Simulation summary

Compound  Space group  System  Functional  Remark  Result
La2Au2Al3  C2/m  -  r2SCAN meta-GGA  -  zz component of the La electric-field-gradient tensor in its principal axis system 9.46 ×10²¹ V/m²; lanthanum electric field gradient (EFG) asymmetry parameter 0.89; magnitude of C_Q(La) 47.1 MHz; La NQR frequency ν_NQR (highest line) 9.24 MHz
Ag4SnSe5  I4/m, tetragonal  -  HSE06 hybrid DFT  -  calculated band gap 0.00 eV
Tb4N2Se3  C2/m  -  r²SCAN shifted to the HSE06 gap  4f levels left out  calculated absorption onset relative to the band gap 0.73 eV; direct absorption edge (α = 10 μm⁻¹) 3.47 eV; linear absorption coefficient (direct transitions, 589 nm) 0.00 per μm; η_max of an ideal 0.5 μm thick solar cell (direct transitions only) 7.5 %
MgB2C2  Pnnm, orthorhombic  (010)-oriented surface  r2SCAN meta-GGA  -  surface ionization energy 2.51 eV
C23H29O4P  P1, triclinic  -  r²SCAN+rVV10  -  V/N 9.3 Å^3/atom
YSeO3F  P21/m, monoclinic  -0.75% uniaxial strain along [100]  GGA-PBEsol  without LO-TO splitting  highest optical phonon frequency at Γ 838 cm⁻¹
TiTaO4  P21/c, monoclinic  -  r²SCAN+U  -  effective mass of electrons along the crystallographic c axis 0.40 m₀; effective electron mass in the b direction 0.89 m₀; electron effective mass m* parallel to the reciprocal axis a* 13 m₀
ScTiGa  P4/nmm, tetragonal  -  r2SCAN meta-GGA  metallic, and in good metals electrons carry most of the heat  Pugh's ratio B/G 1.99; longitudinal elastic wave velocity (v_l) 5.67 km s⁻¹; v_t 3.11 km s⁻¹; average acoustic velocity 3.47 km s⁻¹; T_Debye 386 K; κ_L,min 0.93 W/mK